Simulation summary

body-centered tetragonal NbO2 [I41/a], Li_i
functional: DFT-r2SCAN
remark: may include the filling of a band
binding energy of one added Li atom: 0.80 eV
voltage for one added Li atom: 0.80 V